MgZrRhTl [F-43m] was studied in r2SCAN+rVV10, where its calculated band gap equals 0.5 eV.

MnTi₂VO₈ [Cm, #8] was studied in DFT-PBE, where its D_calc equals 4.29 g/cm^3, its ΔE vs. competing phases equals 63 meV atom⁻¹ and its cohesive energy of the solid equals 6.24 eV/atom.

KBaSb [F4̄3m, #216] was studied in hybrid DFT (HSE06), where its calculated minimum direct band gap equals 1.94 eV.

InHfTaO₆ [P2₁, #4] was studied in DFT-PBE, where its D_calc equals 8.33 g/cm^3 and its cohesive energy of the solid equals 6.62 eV/atom.

Within DFT (r2SCAN), IrPtNiAl₃ [P4mm, #99] is found to have a N(E) within ~0.2 eV of EF of 0.294 states/eV per atom, a modulus of rigidity (Hill average) of 79.54 GPa, a VRH Young's modulus of 211.7 GPa, an elastic constant C11 of 294.6 GPa, an elastic constant C12 of 153.5 GPa and an elastic constant C13 of 186.8 GPa.

Within DFT (LDA), HfPtSi [F4̄3m, #216] is found to have a bulk elastic modulus of 185 GPa.

the 1T-nickel ditelluride(112̄0) surface [P3̄m1, #164] (3.9 Å film) was studied in DFT-PBE, where its γ_surf equals 0.4 J m⁻².

Within DFT-PBE, CePt₄B [P6/mmm, #191] is found to have a modulus of elasticity in shear of 67.8 GPa and a Young's modulus of 181 GPa.